crystal	space group	method	result
Mg₃CdTeS₃	R3m	r2SCAN	cell volume (hexagonal axes) 617.6 Å³; number of formula units Z 3; volume per atom 25.73 Å³
YWN₃	Pm	PET-OMat-S (machine-learned potential)	conventional cell volume (Z = 1) 77.60 Å³
TaNbC₂	P6₃/mmc	r2SCAN	cell volume V 178.7 Å³; number of formula units Z 4
CoNiAl	P3m1	MACE-MPA-0 (machine-learned potential)	unit-cell volume 35.76 Å³; number of atoms in the cell 3